Mo5Ge [Cmmm] | PBEsol | mean atomic volume: 15.1 Å^3/atom
Hg5SSeTe3 [Cm] | PBEsol | mean atomic volume: 31.3 Å^3/atom
MnZn2K2S4 [C2/m] | r2SCAN | mean atomic volume: 22.2 Å^3/atom
Ga3Rh2Ir [P4/mmm] | HSE06 | mean atomic volume: 13.6 Å^3/atom